DFT results

Hf2SnGeO8 (Pmmn); vdW-DF-cx; computed E_gap 2.00 eV
Pb3MgGeTe5 (R3m), on the lattice of Pb3MgSnTe5; HSE; computed E_gap 1.13 eV